{"compound": "Fe2Pt6CuAg", "space_group": "Cm", "method": "PET-OMat-S (machine-learned potential)", "volume of the conventional unit cell (Z = 2) [Å³]": 297.8}